First-principles data

formula  space group  method  unit-cell volume (Z = 4) [Å³]
orthorhombic CsGaF4  Pmmn  r2SCAN  382.6